Calculated properties

formula	space group	theory	spin polarisation of the current [%]
Cr3O(PO4)3	P21/m, no. 11	r2SCAN+U	100
Cs2ScV3F12	R-3m, no. 166	r2SCAN+U	100
NpPS	Cm, no. 8	r2SCAN	13
CrUS3	Pnma	r2SCAN	100